Crystal & Space group & System & Functional & Remark & Result \\
\hline
C$_8$H$_6$EuNO$_8$ & P-1, no. 2 & - & r²SCAN+rVV10 shifted to the HSE06 gap & - & refractive index at long wavelengths 1.72; electronic permittivity 2.94; refractive index at 589 nm 1.77; birefringence at long wavelengths 0.343; birefringence at 589 nm 0.393; Abbe number 11 \\
Hf$_2$SnS$_2$Se$_4$ & P3m1, no. 156 & - & OFR2 & - & calculated smallest direct gap 1.488 eV \\
Ca$_2$ZrIr$_4$Ge$_3$ & P-4m2, no. 115 & - & r2SCAN meta-GGA & - & permittivity at 633 nm (ε1) 3.2; permittivity at 633 nm (ε2) 16 \\
Y$_2$PdPt$_3$Ge$_4$ & P-4m2, no. 115 & - & r2SCAN meta-GGA & - & shear modulus 32.0 GPa; Young's modulus 89.2 GPa; Poisson ratio 0.40; density 10.5 g/cm³; hydrostatic bulk modulus 141 GPa; universal anisotropy index 0.81 \\
Rh$_3$Zn$_2$As & P-3m1, no. 164 & - & HSE06 hybrid DFT & - & density of states within about 0.2 eV of the Fermi level 0.257 states/eV per atom \\
Sc$_3$Rh$_2$Sn & P4/mmm, no. 123 & - & r2SCAN meta-GGA & - & states at the Fermi level per eV per atom of its element (Sc 3d) 0.48; states at the Fermi level per eV per atom of its element (Rh 4d) 0.14; states at the Fermi level per eV per atom of its element (Sn 5s) 0.031; states at the Fermi level per eV per atom of its element (Sn 5p) 0.21 \\
Te$_4$O$_9$ & R-3, no. 148 & - & r²SCAN+rVV10 & - & rms displacement at 298 K (Te, c) 0.090 Å; rms displacement at 298 K (Te, perpendicular to c) 0.076 Å; rms displacement at 298 K (O, c) 0.105 Å; rms displacement at 298 K (O, perpendicular to c) 0.100 Å \\
Ba$_8$Sb$_4$H$_2$O & I4/mmm, no. 139 & - & r²SCAN+rVV10 shifted to the HSE06 gap & - & refractive index at long wavelengths 2.85; electronic permittivity 8.10; refractive index at 589 nm 3.51; birefringence at long wavelengths 0.041; birefringence at 589 nm 0.429; onset of direct absorption at 1 per μm 1.17 eV \\
InGa$_5$AlSb$_7$ & R3m, no. 160 & - & r²SCAN0+SOC & - & calculated band gap 1.26 eV \\
DyPdTl & P-62m, no. 189 & - & r2SCAN meta-GGA & - & shear modulus 29.4 GPa; Young's modulus 79.8 GPa; Poisson ratio 0.36; density 11.9 g/cm³; hydrostatic bulk modulus 92.7 GPa; universal anisotropy index 0.22 \\
NbFe$_4$In & F-43m, no. 216 & - & r2SCAN meta-GGA & - & interband ε2 (0.5 eV) 88; interband ε2 (0.75 eV) 58; interband ε2 (1 eV) 40; interband ε2 (1.25 eV) 34; interband ε2 (1.5 eV) 35; interband ε2 (2 eV) 25 \\
Ba$_2$VO(PO$_4$)$_2$ & C2/c, no. 15 & calculated at 300 K & r²SCAN+U & - & median free path (heat carriers) 7.0 nm; median speed (heat carriers) 2.2 km/s; median lifetime (heat carriers) 2.8 ps \\
HgCdTe2 & Pbam & - & DD-RSH-CAM with spin-orbit coupling & - & calculated band gap 1.19 eV \\
La$_3$Cu$_4$Sb$_4$O$_2$ & I4/mmm, no. 139 & - & r2SCAN meta-GGA & - & field gradient Vzz (Cu) -2.70 ×10²¹ V/m²; field gradient's asymmetry (Cu) 0.59; quadrupole coupling size (Cu) 14.3 MHz; highest NQR line (Cu) 7.58 MHz; field gradient Vzz (O) 0.01 ×10²¹ V/m² \\
Ta2GaGe & R3m & - & r2SCAN meta-GGA & - & formation energy -0.05 eV/atom \\
Hf4MnFe3 & P4/mmm & - & r2SCAN meta-GGA & - & magnetic moment 0.17 μB/atom \\
CaCu4P2 & P42/mnm & electrons & r²SCAN + spin-orbit coupling & The undoped crystal's own electrons and holes change the coefficient by 10 μV/K or more up to 10²¹ per cm³ at 300 K, up to 10²¹ at 600 K and up to 10²¹ at 900 K, and the second set's often at heavier doping and lower temperature too. Those values hang on the overlap, and on giving electrons and holes the same relaxation time. r2SCAN can close a real gap & Seebeck coefficient at 900 K (doping 1e+18 per cm³) -16 μV/K; Seebeck coefficient at 900 K (doping 1e+19 per cm³) -16 μV/K; Seebeck coefficient at 900 K (doping 1e+20 per cm³) -16 μV/K; Seebeck coefficient at 900 K (doping 1e+21 per cm³) -19 μV/K \\
Ti$_2$O(PO$_4$)$_2$ & P-1, no. 2 & H$_{\mathrm{i}}$ center & r²SCAN with HSE06 band edges & - & transition level above valence band (+1/0) 3.49 eV; transition level below conduction band (+1/0) 1.31 eV \\
KICl & Cm, no. 8 & - & HSE06 hybrid DFT & - & calculated smallest direct gap 2.983 eV; shear modulus (Hill average) 2.63 GPa; Young's modulus (Hill average) 7.14 GPa; Poisson's ratio (Hill average) 0.356; longitudinal speed of sound in a polycrystal 2.125 km/s; transverse speed of sound in a polycrystal 1.004 km/s \\
YOsRhSi$_2$ & I-4m2, no. 119 & - & r2SCAN meta-GGA & - & nearest neighbours (Os–Si) 2.38 Å; nearest neighbours (Rh–Si) 2.38 Å; nearest neighbours (Y–Si) 3.16 Å \\
CuIrSiS$_4$ & Imma, no. 74 & calculated at 300 K & r2SCAN meta-GGA & - & lattice thermal conductivity within one 100 nm grain (a) 7.2 W/(m K); lattice thermal conductivity within one 100 nm grain (b) 7.7 W/(m K); lattice thermal conductivity within one 100 nm grain (c) 5.9 W/(m K) \\
BaSrZnAs2 & Cmc21 & - & r²SCAN+rVV10 and r²SCAN & - & largest longitudinal e 1.12 C/m²; largest longitudinal d 37.8 pC/N; largest shear d 51.2 pC/N; size of hydrostatic d 9.6 pC/N; largest longitudinal g 172 mV m/N; largest thickness coupling k2 12.7 % \\
MgYNO & Pmc2$_1$, no. 26 & - & SevenNet-0 (machine-learned potential) & - & bulk modulus 114 GPa \\
CaPd & Pnma, no. 62 & - & r2SCAN meta-GGA & - & colour CIELAB (L*) 77; colour CIELAB (a*) 1; colour CIELAB (b*) 9; colour CIELAB (C*) 9 \\
CaPb$_2$Br$_5$Cl & Cm, no. 8 & - & r2SCAN meta-GGA & - & lowest optical phonon at the zone centre (negative if imaginary) 28.01 cm⁻¹; mean electronic relative permittivity 3.907; long-wavelength refractive index (mean over directions) 1.977 \\
diyttrium carbide electride & R-3m, no. 166 & calculated at 300 K & r²SCAN+rVV10 & - & frequency below which heat is carried (50%) 77 cm-1; frequency below which heat is carried (90%) 145 cm-1 \\
MgPdAgIn & F-43m, no. 216 & - & HSE06 hybrid DFT & - & lowest optical phonon at the zone centre (negative if imaginary) 89.34 cm⁻¹ \\
K$_2$LiGaSb$_2$ & Ibam, no. 72 & - & r²SCAN+rVV10 & - & field gradient Vzz (K) -0.90 ×10²¹ V/m²; field gradient's asymmetry (K) 0.40; quadrupole coupling size (K) 1.32 MHz; highest NQR line (K) 0.676 MHz; field gradient Vzz (Li) -0.073 ×10²¹ V/m²; field gradient's asymmetry (Li) 0.77 \\
RuP3O9 & C2/c & - & HSE06 hybrid DFT & - & calculated band gap 2.56 eV \\
Au$_4$Sb & I4/m, no. 87 & - & r2SCAN meta-GGA & - & shear modulus 7.9 GPa; Young's modulus 23.2 GPa; Poisson ratio 0.47; density 15.9 g/cm³; hydrostatic bulk modulus 122 GPa; universal anisotropy index 0.64 \\
LaPtGa$_6$ & P4/mmm, no. 123 & - & r2SCAN meta-GGA & - & superconducting temperature at other mu star (0.10) 0.85 K; superconducting temperature at other mu star (0.16) 0.17 K \\
Li$_4$Hf$_3$S$_8$ & R-3m, no. 166 & - & r2SCAN meta-GGA & - & distance to the next valence band 0.00 eV \\